DFT results

IrCo₃Cu₄Te₈ (space group R-3m, #166)
functional: DFT-r2SCAN
cell volume V (hexagonal axes, Z = 3): 1174 Å³